Computed values

Task: estimate the DFT (PBEsol) result for GeAl (Cmmm).
Answer: unit cell volume 69.62 Å³, number of atoms in the cell 4 and volume per atom 17.40 Å³

Q: What does r²SCAN+U give for GeV$_2$MoO$_{10}$ (P2$_1$)?
A: The unit cell volume (Z = 2) is 407.4 Å³.

Task: estimate the PBE+SOC result for CaZnAsI (Pmm2).
Answer: unit cell volume (Z = 1) 144.2 Å³

Task: estimate the r2SCAN meta-GGA result for Zn$_6$Ba$_5$ (P-6m2).
Answer: unit cell volume 341.4 Å³ and number of formula units Z 1

Q: What does DFT (PBE) give for InAg$_2$La (Fm-3m)?
A: The unit cell volume (16 atoms) is 381.0 Å³.

Q: What does LAK give for cubic strontium stannate?
A: The unit cell volume is 68.39 Å³ and the number of atoms in the cell is 5.

Task: estimate the MACE-MPA-0 (machine-learned potential) result for Ge$_2$Sb$_2$Se$_5$ (Cm).
Answer: unit cell volume (18 atoms) 505.9 Å³

Task: estimate the r2SCAN meta-GGA result for Mo$_4$Lu$_2$O$_{15}$ (P2$_1$/c).
Answer: unit cell volume 646.8 Å³ and number of atoms in the cell 42

Q: What does revPBE give for D024 ZrPd3 (P63/mmc)?
A: The unit cell volume is 265.8 Å³, the number of formula units Z is 4 and the volume per atom is 16.61 Å³.

Q: What does r2SCAN meta-GGA give for Y$_2$LiSbO$_6$ (R3)?
A: The unit cell volume (hexagonal axes) is 383.4 Å³ and the number of formula units Z is 3.

Task: estimate the r2SCAN meta-GGA result for CsGeBrI$_2$ (P4/mmm).
Answer: unit cell volume 197.6 Å³ and number of formula units Z 1

Q: What does MACE-MPA-0 (machine-learned potential) give for Ba5SeS3Te (Imm2)?
A: The unit cell volume is 729.2 Å³ and the number of formula units Z is 2.

Q: What does HSE12 give for YMg$_2$Si$_2$ (P4/mmm)?
A: The unit cell volume is 100.1 Å³, the number of atoms in the cell is 5 and the volume per atom is 20.03 Å³.

Task: estimate the r2SCAN meta-GGA result for Hf2N2Se (Immm).
Answer: unit cell volume 173.4 Å³ and number of formula units Z 2

Q: What does r2SCAN meta-GGA give for RbZr4N5 (R-3m)?
A: The unit cell volume (hexagonal axes, 30 atoms) is 411.0 Å³.

Task: estimate the PBE+D3(BJ) result for W$_4$Se$_7$Te (P3m1).
Answer: unit cell volume 244.5 Å³, number of formula units Z 1 and volume per atom 20.38 Å³

Q: What does PET-OMat-S (machine-learned potential) give for Cr$_2$Se$_3$ (chromium(III) selenide) (R-3c)?
A: The unit cell volume (hexagonal axes, Z = 6) is 603.4 Å³ and the volume per atom is 20.11 Å³.

Task: estimate the BEEF-vdW result for YAg2Al (Fm-3m).
Answer: unit cell volume 325.7 Å³ and number of formula units Z 4

Q: What does PET-MAD-S 1.6 (machine-learned potential) give for Pd$_2$HfCd (Fm-3m)?
A: The unit cell volume is 277.7 Å³ and the number of atoms in the cell is 16.

Q: What does DFT-LDA give for In2TeS (Ama2)?
A: The unit cell volume (32 atoms) is 854.6 Å³.

Q: What does DFT (PBE) give for gamma-molybdenum monocarbide (P-6m2)?
A: The unit cell volume (2 atoms) is 20.84 Å³ and the volume per atom is 10.42 Å³.

Q: What does r2SCAN meta-GGA give for Fe$_2$Ta (P6$_3$/mmc)?
A: The unit cell volume (12 atoms) is 162.0 Å³.

Task: estimate the SevenNet-l3i5 (machine-learned potential) result for Ag$_6$Si (R-3m).
Answer: unit cell volume (hexagonal axes) 371.3 Å³, number of atoms in the cell 21 and volume per atom 17.68 Å³

Q: What does DFT (PBE) give for CaCePt2 (Fm-3m)?
A: The unit cell volume (16 atoms) is 354.1 Å³.